Calculations on carbon at the oxygen position in triclinic Ag2Mo2O7 (2i, frac. coords. 0.14 0.75 0.84, atomic μ fixed by the host's decomposition phases) with r²SCAN with HSE06 band edges yield a formation energy with Fermi level at valence band top (charge +3) of 3.33 eV, a formation energy with Fermi level at valence band top (charge +2) of 4.91 eV, a formation energy with Fermi level at valence band top (charge +1) of 6.36 eV, a formation energy with Fermi level at valence band top (charge -1) of 9.81 eV and a formation energy with Fermi level at valence band top (charge -2) of 11.99 eV.